DFT results

Within r²SCAN with HSE06 band edges, the point defect Vac_Ge in Dy₃CuGeSe₇ in P6₃, hexagonal (under the most favorable growth conditions for the defect) (remark: further charges may be stable) is found to have a formation energy E_f of the defect with charge +2 for a Fermi level at the top of the valence band of 1.72 eV, a formation energy E_f of the defect with charge +1 for a Fermi level at the top of the valence band of 2.37 eV, a formation energy E_f of the defect with charge 0 for a Fermi level at the top of the valence band of 3.26 eV, a formation energy E_f of the defect with charge -2 for a Fermi level at the top of the valence band of 5.05 eV, a formation energy E_f of the defect with charge -3 for a Fermi level at the top of the valence band of 6.48 eV and a formation energy E_f of the defect with charge -4 for a Fermi level at the top of the valence band of 7.80 eV.
La₂WO₆ in P2₁2₁2₁, orthorhombic was studied in r2SCAN, where its cohesive energy Ec including the spin-orbit interaction equals 6.85 eV atom⁻¹.
Hf2Zn2C in R-3m was studied in r2SCAN, where its N(EF) equals 0.29 per eV per atom.
Within r2SCAN, TiTaN in Pnma, orthorhombic is found to have a zz component of the Ti electric-field-gradient tensor in its principal axis system of -3.88 ×10²¹ V/m², an asymmetry parameter η of the Ti EFG tensor of 0.53, an absolute value of the nuclear quadrupole coupling constant of titanium of 23.2 MHz, a highest nuclear quadrupole resonance frequency of titanium of 4.82 MHz, a zz component of the Ta electric-field-gradient tensor in its principal axis system of 12.1 ×10²¹ V/m² and an asymmetry parameter η of the Ta EFG tensor of 0.34.
Fd-3m YNi2(100) on I4/mmm Gd2BiO2(001) was studied in r²SCAN+rVV10, where its ideal work of separation equals 2.33 J/m2, its shortest distance across the interface equals 2.43 Å and its work function difference (film minus the substrate) equals -0.747 eV.
Within PBEsol, Al5As4Sb in I-4 (+1.6% uniaxial strain along [001], other dimensions held) is found to have a total energy per atom referenced to zero strain of 1.863 meV per atom and a uniaxial stress (tension positive) of 1.601 GPa.
Within r2SCAN, Sr₂Pd₄BiSb₃ in P4̄m2, tetragonal is found to have a number of 5s electrons per antimony atom in filled states of 1.7, an antimony 5s band centre (filled states only, Fermi level at zero) of -9.70 eV, a number of 5p electrons per antimony atom in filled states of 3.8 and an antimony 5p band centre (filled states only, Fermi level at zero) of -3.18 eV.
Ba₂MgSn in Fm3̄m, cubic was studied in r2SCAN, where its lightness (L*) equals 83, its a* coordinate in CIELAB color space equals -9, its b* value equals 1 and its chroma C* equals 9.
Within r2SCAN, the (110) surface of CeOs4B4 in P42/n (ending in Ce over B) is found to have a vacuum work function of 1.96 eV.
Cs₂AcCo₂O₆ in R3̄m, rhombohedral was studied in HSE06, where its max abs(m) in Co atomic spheres equals 2.53 Bohr magnetons and its max abs(m) in O atomic spheres equals 0.24 Bohr magnetons.
InGa₃N₃As in P3m1, trigonal (using the InAl₃N₃As cell parameters) was studied in r2SCAN, where its lowest optical phonon frequency at Γ (imaginary shown as negative) equals 55.63 1/cm.
Within HSE06, FeIr3 in P2/m is found to have an electronic density of states near the Fermi level (within about 0.4 eV) of 0.537 states/eV per atom and a maximum local spin moment of 3.635 Bohr magnetons.
Co₃Pd in P6₃/mmc, hexagonal was studied in r2SCAN, where its elastic shear modulus equals 78.6 GPa, its Young's modulus equals 209 GPa, its Poisson ratio equals 0.33, its theoretical density equals 9.89 g/cm3, its B equals 204 GPa and its universal anisotropy index A^U equals 0.34.
Na₂AgCaBr₅ in Cmc2₁, orthorhombic was studied in r²SCAN+rVV10 shifted to the HSE06 gap, where its long-wavelength index of refraction equals 1.78, its high-frequency relative permittivity equals 3.16, its refractive index at a wavelength of 589 nm equals 1.81, its optical birefringence (λ → ∞) equals 0.013, its birefringence at a wavelength of 589 nm equals 0.014 and its Abbe no. equals 31.
Within r2SCAN, SrAl₂Sb₂O₇ in R32, rhombohedral (at T = 600 K) is found to have a κ_lat (a axis) of 2.2 W/(m K), a lattice thermal conductivity along [010] of 2.2 W/(m K) and a c-axis phonon thermal conductivity kph of 1.7 W/(m K).
monazite SmPO₄ (at T = 600 K) was studied in r2SCAN, where its 50% thermal conductivity accumulation frequency at 100 nm grain size equals 70 1/cm and its 90% thermal conductivity accumulation frequency at 100 nm grain size equals 547 1/cm.